DFT results

According to r2SCAN, palladium gallium arsenide (Pd₆GaAs) (No. 123) has an electrons per atom (filled shells, As 4s) of 1.7, a band centre from the Fermi level (filled shells, As 4s) of -11.36 eV, an electrons per atom (filled shells, As 4p) of 3.2 and a band centre from the Fermi level (filled shells, As 4p) of -5.05 eV.